Simulation summary

Q: What does DFT (r2SCAN) give for hexagonal Au$_7$P$_{10}$I [P-62m]?
A: The formation energy is -0.18 eV/atom.

Q: What does r2SCAN+U give for monoclinic Mn$_3$(PO$_4$)$_2$ [P2$_1$/c]?
A: The net magnetization is 0.37 T.

Task: estimate the DFT (r2SCAN) result for cubic Y$_3$Fe$_4$Si$_4$ [I-43m].
Answer: density of electronic states at ε$_F$ 0.70 per eV per atom

Task: estimate the hybrid DFT (HSE06) result for Sr4MnRuO8 [Cmmm].
Answer: high-frequency dielectric constant ε$_∞$ 4.68, refractive index 2.16, optical birefringence 0.052, sub-bandgap reflectance 0.135 and electronic polarizability α$_e$ 25.3 Å³ per formula unit

Q: What does DFT-PBEsol give for tetragonal CdHgZn$_2$S$_4$ [P-42m] (remark: doubtful)?
A: The total (electronic + ionic) dielectric constant is 11.8.

Task: estimate the RPBE result for triclinic Lu$_7$ZrNiCuGe$_6$ (010) [P-1] (remark: on (010), next to Cu and Lu, at a higher saddle than the lowest, with the bond at 2.06 Å).
Answer: transition-state energy E$_{TS}$ for dissociative adsorption of N$_2$ with the RPBE functional -0.05 eV

Task: estimate the DFT (r2SCAN) result for ZrGaAl [P-6m2].
Answer: interband ε$_2$ at 0.5 eV 53, interband ε$_2$ at 0.75 eV 42, interband ε$_2$ at 1 eV 31, interband ε$_2$ at 1.25 eV 23, interband ε$_2$ at 1.5 eV 20 and interband ε$_2$ at 2 eV 20

Task: estimate the r2SCAN+rVV10 with HSE06 band edges result for Sc$_2$S$_3$ (001) on InP (110).
Answer: valence-band offset (Sc$_2$S$_3$ minus InP) -0.646 eV and conduction-band offset (Sc$_2$S$_3$ minus InP) -0.0965 eV